DFT results

Interstitial Si in Sn5Te7 (C2/m) was studied in r2SCAN+rVV10, where its binding energy of one added Si atom equals -0.54 eV, its volume that one added Si atom takes up equals 45.6 Å³ and its change of the cell's net moment with one Si atom added equals 0.00 μB.